| Crystal | Symmetry | Method | Net moment per formula unit [μB] |
|---|---|---|---|
| Tl$_{3}$Nb$_{2}$Se$_{4}$ | R3m, No. 160 | r²SCAN+rVV10 | 0.00 |
| Na2CrRh2Se6 | C2/m | r²SCAN | 2.27 |